DFT results

PET-MAD-S 1.6 (machine-learned potential) run on chalcopyrite AgAlSe2 finished: cell volume V = 393.5 Å³, number of formula units Z = 4
r2SCAN+rVV10 run on NiW2 [Fm-3m] finished: volume of the unit cell (12 atoms) = 187.4 Å³
r2SCAN+rVV10 run on La16TiCu15Sb32 [I-42m] finished: volume of the conventional unit cell (128 atoms) = 3192 Å³, volume per atom = 24.94 Å³
PBEsol run on ordered Cd0.5Zn0.5O [Pmc21] finished: unit cell volume = 111.2 Å³, number of atoms in the cell = 8
r²SCAN run on Y2ZnNi3 [R-3m] finished: unit cell volume (hexagonal axes) = 287.0 Å³, number of formula units Z = 3, volume per atom = 15.95 Å³
r²SCAN run on SrCaTi2O6 [Pmc21] finished: volume of the conventional unit cell (20 atoms) = 232.2 Å³, volume per atom = 11.61 Å³
r²SCAN run on Au2Ag2In [C2/m] finished: volume of the unit cell = 181.5 Å³, number of atoms in the cell = 10, volume per atom = 18.15 Å³
GFN1-xTB (tight binding) run on SnGe [F-43m] finished: unit-cell volume = 226.2 Å³, number of formula units Z = 4
r2SCANh run on KTl3Se2 [C2/m] finished: unit cell volume (24 atoms) = 802.1 Å³, volume per atom = 33.42 Å³
PBEsol run on ordered Mg0.6Zn0.4Se [R-3m] finished: cell volume (hexagonal axes, 30 atoms) = 584.6 Å³
r²SCAN run on RbVS2O8 [C2/m] finished: unit cell volume = 347.5 Å³, number of formula units Z = 2
PBE run on Ga3As2Sb [P3m1] finished: volume of the unit cell (12 atoms) = 310.1 Å³
r²SCAN run on SrPt4Sn [F-43m] finished: cell volume = 457.7 Å³, number of atoms in the cell = 24
r²SCAN run on RaH2 [P4/nmm] finished: volume of the unit cell (6 atoms) = 125.3 Å³, volume per atom = 20.89 Å³
r²SCAN run on Y2NiRh [Amm2] finished: conventional cell volume (Z = 2) = 165.2 Å³, volume per atom = 20.65 Å³
PBEsol run on SrNi2B2N [I4/mmm] finished: cell volume = 131.8 Å³, number of atoms in the cell = 12